Simulation summary

La₂RuAlO₆ in R-3
functional: DFT (LDA)
net magnetic moment μ: 0.10 μB/atom